DFT results

At the r2SCAN level, F_O–Si_Zn in ZnO shows a lowest energy found relative to the nearest pair (charge +3, 3.23 Å apart) of -0.61 eV, a lowest energy found relative to the nearest pair (charge +3, 3.79 Å apart) of -0.70 eV and a lowest energy found relative to the nearest pair (charge +3, 4.57 Å apart) of -0.78 eV.

According to r2SCAN, B on C's site next to P on C's site in 4H-SiC (P63mc) has a lowest energy found relative to the nearest pair (charge 0, 4.35 Å apart) of 0.15 eV and a lowest energy found relative to the nearest pair (charge 0, 4.36 Å apart) of 0.13 eV.

At the r2SCAN level, Ge on Y's site next to Hf on Y's site in cubic Y2O3 (Ia-3) shows a lowest energy found relative to the nearest pair (charge +2, 5.31 Å apart) of 0.12 eV and a lowest energy found relative to the nearest pair (charge +2, 5.35 Å apart) of 0.08 eV.

According to r2SCAN, Al_Si–Al_Si in beta-Si₃N₄ has a lowest energy found relative to the nearest pair (charge -2, 3.89 Å apart) of -0.34 eV.

At the r2SCAN level, Ga_Al–Ge_Al in AlN shows a lowest energy found relative to the nearest pair (charge +1, 4.37 Å apart) of 0.01 eV.

According to r2SCAN, As_N–C_Ga in GaN (remark: As_N–C_Ga(+1) can rearrange into a lower defect; As_N–C_Ga can rearrange into a lower defect) has a lowest energy found relative to the nearest pair (charge +1, 3.23 Å apart) of 2.43 eV, a lowest energy found relative to the nearest pair (charge +1, 3.73 Å apart) of 1.93 eV, a lowest energy found relative to the nearest pair (charge +1, 3.74 Å apart) of 1.78 eV and a lowest energy found relative to the nearest pair (charge +1, 4.54 Å apart) of 1.44 eV.